orthorhombic CrIr₃ (Pmmn, no. 59) | r²SCAN | stiffness matrix element C44: 184 GPa | stiffness matrix element C55: 130 GPa | stiffness matrix element C66: 138 GPa
orthorhombic CdTlSb (Pnma, no. 62) | r2SCAN+rVV10 | stiffness matrix element C11: 42.6 GPa | stiffness matrix element C12: 34.3 GPa | stiffness matrix element C13: 43.4 GPa | stiffness matrix element C22: 64.5 GPa | stiffness matrix element C23: 37.2 GPa | stiffness matrix element C33: 57.8 GPa
orthorhombic Nd₂TiO₅ (Pnma, no. 62) | r²SCAN | stiffness matrix element C11: 184 GPa | stiffness matrix element C12: 90.8 GPa | stiffness matrix element C13: 106 GPa | stiffness matrix element C22: 235 GPa | stiffness matrix element C23: 114 GPa | stiffness matrix element C33: 200 GPa
tetragonal SrVNiAs₂ (I4̄m2, no. 119) | r²SCAN | stiffness matrix element C11: 140 GPa | stiffness matrix element C12: 38.9 GPa | stiffness matrix element C13: 51.4 GPa | stiffness matrix element C33: 84.6 GPa | stiffness matrix element C44: 25.0 GPa | stiffness matrix element C66: 46.7 GPa
monoclinic CaLa₂TiO₆ (P2₁/c, no. 14) | r²SCAN | stiffness matrix element C44: 81.0 GPa | stiffness matrix element C55: 70.3 GPa | stiffness matrix element C66: 75.2 GPa | stiffness matrix element C15: 0.4 GPa | stiffness matrix element C25: 15.5 GPa | stiffness matrix element C35: -20.5 GPa
monoclinic Y₄Mg₅In (C2/m, no. 12) | r²SCAN | stiffness matrix element C44: 15.8 GPa | stiffness matrix element C55: 40.5 GPa | stiffness matrix element C66: 43.8 GPa | stiffness matrix element C15: 17.8 GPa | stiffness matrix element C25: -11.8 GPa | stiffness matrix element C35: -2.7 GPa
La3Pt2AgIn3 (P-62m) | r²SCAN | stiffness matrix element C11: 119 GPa | stiffness matrix element C12: 50.5 GPa | stiffness matrix element C13: 75.4 GPa | stiffness matrix element C33: 114 GPa | stiffness matrix element C44: 46.4 GPa
trigonal Tl₂SnF₆ (P3̄m1, no. 164) | r²SCAN | stiffness matrix element C11: 51.3 GPa | stiffness matrix element C12: 29.9 GPa | stiffness matrix element C13: 23.6 GPa | stiffness matrix element C33: 43.5 GPa | stiffness matrix element C44: 12.9 GPa | stiffness matrix element C14: -2.2 GPa
orthorhombic Rh₂Pt (Pnma, no. 62) | r²SCAN | stiffness matrix element C11: 476 GPa | stiffness matrix element C12: 212 GPa | stiffness matrix element C13: 153 GPa | stiffness matrix element C22: 422 GPa | stiffness matrix element C23: 209 GPa | stiffness matrix element C33: 479 GPa
Mo2Ni6P3 (Pmmn) | r²SCAN | stiffness matrix element C44: 67.3 GPa | stiffness matrix element C55: 121 GPa | stiffness matrix element C66: 104 GPa
monoclinic NiVO₄ (Cm, no. 8) | r2SCAN+U | stiffness matrix element C46: -36.6 GPa
C6H16I4N2Pb (P21/c) | r2SCAN+rVV10 | stiffness matrix element C46: -3.2 GPa
hexagonal Mg₃RhAg₂In₃ (P6̄2m, no. 189) | r²SCAN | stiffness matrix element C11: 132 GPa | stiffness matrix element C12: 66.2 GPa | stiffness matrix element C13: 54.3 GPa | stiffness matrix element C33: 87.8 GPa | stiffness matrix element C44: 33.6 GPa
hexagonal Ta₂VB₆ (P6/mmm, no. 191) | r²SCAN | stiffness matrix element C11: 651 GPa | stiffness matrix element C12: 123 GPa | stiffness matrix element C13: 168 GPa | stiffness matrix element C33: 396 GPa | stiffness matrix element C44: 228 GPa
BaSr2Pd2 (Cmc21) | r2SCAN+rVV10 | stiffness matrix element C44: 11.5 GPa | stiffness matrix element C55: 20.3 GPa | stiffness matrix element C66: 3.7 GPa
triclinic P₂TeO₇ (P1̄, no. 2) | r²SCAN | stiffness matrix element C24: -9.4 GPa | stiffness matrix element C25: 6.5 GPa | stiffness matrix element C26: -17.8 GPa | stiffness matrix element C34: -19.3 GPa | stiffness matrix element C35: 6.9 GPa | stiffness matrix element C36: -9.0 GPa
monoclinic KNd(SO₄)₂ (P2₁/c, no. 14) | r²SCAN | stiffness matrix element C46: -3.5 GPa
C8H13N2O5P (Pc) | r2SCAN+rVV10 | stiffness matrix element C11: 30.3 GPa | stiffness matrix element C12: 13.9 GPa | stiffness matrix element C13: 7.3 GPa | stiffness matrix element C22: 31.0 GPa | stiffness matrix element C23: 10.6 GPa | stiffness matrix element C33: 24.8 GPa
monoclinic YAl₇N₈ (Cm, no. 8) | r²SCAN | stiffness matrix element C46: 10.8 GPa
monoclinic ZrAg₉ (C2/m, no. 12) | r²SCAN | stiffness matrix element C46: 4.1 GPa
orthorhombic Ca₂MgBiSb (Cmc2₁, no. 36) | r2SCAN+rVV10 and r2SCAN | stiffness matrix element C11: 92.3 GPa | stiffness matrix element C12: 31.6 GPa | stiffness matrix element C13: 25.0 GPa | stiffness matrix element C22: 70.4 GPa | stiffness matrix element C23: 19.2 GPa | stiffness matrix element C33: 41.0 GPa
rhombohedral La₆RuIr₂Pd (R3, no. 146) | r²SCAN | stiffness matrix element C11: 72.1 GPa | stiffness matrix element C12: 41.0 GPa | stiffness matrix element C13: 40.3 GPa | stiffness matrix element C33: 74.7 GPa | stiffness matrix element C44: 21.6 GPa | stiffness matrix element C14: -0.9 GPa
tetragonal CuMnFeS₄ (P4₁22, no. 91) | r²SCAN | stiffness matrix element C11: 143 GPa | stiffness matrix element C12: 49.1 GPa | stiffness matrix element C13: 66.8 GPa | stiffness matrix element C33: 131 GPa | stiffness matrix element C44: 44.5 GPa | stiffness matrix element C66: 32.2 GPa
cubic La₆Pd₁₃Cd₄ (Im3̄m, no. 229) | r²SCAN | stiffness matrix element C11: 129 GPa | stiffness matrix element C12: 82.3 GPa | stiffness matrix element C44: 45.2 GPa